Calculated properties

TaClF8 (#54) by r²SCAN+rVV10 -> mean net atomic charge of Ta from Bader analysis 3.28 e, mean net atomic charge of Cl from Bader analysis 1.49 e, mean net atomic charge of F from Bader analysis -0.60 e
Dy2Ni3B6 (Cmmm) by r²SCAN -> color coordinate L* 77, a* value 4, yellowness (b*) 5, C* 6
Pb5Si3 (Cm) by r²SCAN (remark: without LO-TO splitting) -> maximum zone-center phonon frequency (no LO-TO splitting) 292 cm⁻¹
Sc2Pd3Ag4 (#12) by r²SCAN -> ε_2 at 3 eV excluding the intraband (Drude) term 17, ε_2 at 5 eV excluding the intraband (Drude) term 5.9
Ba8Bi4Zr3O24 (#139) by r²SCAN -> mean net atomic charge of Ba from Bader analysis 1.60 e, mean net atomic charge of Bi from Bader analysis 2.58 e, mean net atomic charge of Zr from Bader analysis 2.65 e, mean net atomic charge of O from Bader analysis -1.30 e
Ba2Ge (#62), Ga_Ge center, at the allowed chemical potentials that minimize its formation energy by r²SCAN with HSE06 band edges -> formation energy (charge +1, Fermi level at VBM) 0.41 eV, formation energy (charge 0, Fermi level at VBM) 0.28 eV, formation energy (charge -1, Fermi level at VBM) 0.59 eV
Sc4PdCu2Ag (#166) by r²SCAN (remark: metallic, and in good metals electrons carry most of the heat) -> ratio of bulk to shear moduli (K/G) 2.71, speed of longitudinal sound waves 4.98 km/s, S-wave velocity V_S 2.48 km/s, average sound speed v_avg 2.78 km/s, Debye temp. 316 K, lower limit of lattice thermal conductivity 0.81 W/m·K
MnRhPdGa (F-43m) by PET-OMat-S (machine-learned potential) -> volume per atom 14 Å³ per atom
AcHfIrO6 (P312) by r²SCAN -> volume per atom 15 Å³ per atom
PdZrTe3 (#11) by r²SCAN+rVV10 -> volume per atom 27 Å³ per atom
BaSr2CaRh (#123) by r²SCAN -> unscreened intraband plasma energy 2.50 eV, minimum unscreened ħω_p over polarizations 2.44 eV, energy of the lowest-lying plasmon 5.48 eV, −ε_1/ε_2 at 633 nm 0.10, opaque-surface solar absorptance α_sol 48 %, visible light transmittance of a 10 nm film 40 %
La2Ni8SiGe (#71) by PET-OMat-S (machine-learned potential) -> ΔE_f -0.5 eV/atom
Cu2ZnSbS4 (#121) by r²SCAN -> average atomic basin volume of copper from Bader analysis 13.9 Å³, average atomic basin volume of zinc from Bader analysis 13.3 Å³, average atomic basin volume of antimony from Bader analysis 23.1 Å³, average atomic basin volume of sulfur from Bader analysis 24.8 Å³
iridium triarsenide (110)/calcium metaborate (001) by r²SCAN+rVV10 with HSE06 band edges -> valence band discontinuity ΔE_v (positive if higher in IrAs3) 4.38 eV, conduction band discontinuity ΔE_c (positive if higher in IrAs3) -2.11 eV
Rb2NaCu2Cl6 (#12) by r²SCAN -> mean-field critical temperature 57 K, Curie-Weiss temperature θ_CW 57 K, width of the magnon spectrum 118 meV
a-Al32.6Hf6.2O61.2 by r²SCAN+rVV10 (remark: a learned potential made the glass; this method failed its lab check; its conductivities tend to be low) -> Allen–Feldman κ at 600 K 1.49 W/m·K
Nb2Si (I4/mcm) by linear response in r²SCAN -> λ_ep 0.40
CoSb2O6 (P42/mnm), at 300 K by r²SCAN+U -> frequency below which phonons contribute 50% of κ_L 93 cm⁻¹, frequency below which phonons contribute 90% of κ_L 201 cm⁻¹
Na5Np3O12 (P-62m) by r²SCAN+U -> net spin moment μ_S from a spin-orbit calculation 0.97 μB per formula unit
indium antimonide-IV (#63) by r²SCAN -> DOS within ~0.4 eV of E_F 0.373 states/eV per atom
Ba3Te2S (#164) by r²SCAN+rVV10 -> specific heat at constant volume at 298 K 0.210 J g⁻¹ K⁻¹
CaB2S4 (#66), p-type conduction by r²SCAN + spin-orbit coupling -> thermoelectric power at 600 K and a carrier density of 1e+18 cm⁻³ 659 uV/K, thermoelectric power at 600 K and a carrier density of 1e+19 cm⁻³ 461 uV/K, thermoelectric power at 600 K and a carrier density of 1e+20 cm⁻³ 267 uV/K, thermoelectric power at 600 K and a carrier density of 1e+21 cm⁻³ 98 uV/K
Li2PaSnCl8 (#2) by r²SCAN+rVV10 -> average atomic basin volume of lithium from Bader analysis 3.7 Å³, average atomic basin volume of protactinium from Bader analysis 19.7 Å³, average atomic basin volume of tin from Bader analysis 22.5 Å³, average atomic basin volume of chlorine from Bader analysis 34.2 Å³
Y3Au2Zn2Si4 (#71) by r²SCAN -> intensity reflection coefficient at 450 nm 47 %, intensity reflection coefficient at 550 nm 48 %, intensity reflection coefficient at 633 nm 50 %, intensity reflection coefficient at 650 nm 50 %
Mo2PdPt3 (#25) by r²SCAN -> maximum ρλ over the transport axes 17.6 ×10⁻¹⁶ Ω m²
K2SrThTe4 (#10) by r²SCAN+rVV10 -> volume per atom 38 Å³ per atom
Np2Sb (P63/mmc) by r²SCAN -> band center ε_5p − E_F of occupied Sb states -2.45 eV
Mg2La4TlGaN2 (#139) by optPBE-vdW -> polycrystalline shear wave velocity 2.568 km/s, Debye temperature Θ_D from the average sound velocity 295.6 K
Mn4InAlC2 (P-6m2) by r²SCAN -> modulus of rigidity 84.6 GPa, Young's modulus 212 GPa, Poisson coefficient 0.25, volumetric mass density 6.61 g/cm^3, inverse volume compressibility 143 GPa, A_U 0.14
MgCdSnS3 (#156) by PET-OMat-S (machine-learned potential) (remark: without LO-TO splitting) -> maximum zone-center phonon frequency (no LO-TO splitting) 277 cm⁻¹
MnTiV2O6 (P1) by r²SCAN+U -> elastic constant C44 53.2 GPa, elastic constant C55 65.7 GPa, elastic constant C66 85.6 GPa, elastic constant C14 -4.3 GPa, elastic constant C15 -1.2 GPa, elastic constant C16 1.1 GPa
MnTi2O4 (I41/a), (001) surface, ending in Mn over 2 O, from the bulk band edges by r²SCAN+U -> surface IP 4.3 eV